Calculated properties

GGA-PBEsol predicts that half-Heusler ZrRuTe has a CBM effective mass of 0.41 m_0.